First-principles data

ordered CdTe0.75Se0.25 [R3m], Se on the Cd site (Se_Cd), Wyckoff position 3a (0, 0, 0.74) by r2SCAN+rVV10 with HSE06 band edges (remark: further charges may be stable) → zero phonon line (electron capture at charge +1) 1.03 eV, relaxation energy (electron capture at charge +1) 0.53 eV, mean phonon energy (electron capture at charge +1) 16 meV, classical barrier to nonradiative capture (electron capture at charge +1) 0.12 eV, emission peak if radiative (electron capture at charge +1) 0.50 eV, emission width at 300 K (electron capture at charge +1) 0.40 eV
DyPS4 [I41/acd], Ca on the Dy site (Ca_Dy), Wyckoff position 8a (0, 0.25, 0.38) by r2SCAN with HSE06 band edges (remark: further charges may be stable) → zero phonon line (electron capture at charge 0) 2.60 eV, relaxation energy (electron capture at charge 0) 0.76 eV, mean phonon energy (electron capture at charge 0) 35 meV, lower bound on the Huang Rhys factor (electron capture at charge 0) 21.4, classical barrier to nonradiative capture (electron capture at charge 0) 1.11 eV, emission peak if radiative (electron capture at charge 0) 1.84 eV